Calculated properties

Q: What does DFT-r2SCAN give for Zn4GaAl (Pmmm)?
A: The cell volume is 91.24 Å³ and the number of formula units Z is 1.